DFT results

Crystal	Space group	Theory	Remark	Result
cesium cobalt nickel nitride (CsCo8Ni12N4)	P4/mmm	DFT-r2SCAN	the magnetic order is undecided	total magnetization per formula unit 23.47 Bohr magnetons
neptunium cobalt germanide (NpCo2Ge2)	I4/mmm	DFT-PBEsol	doubtful; other calculations of this phase find no net moment	total spin moment 4.03 μB/formula unit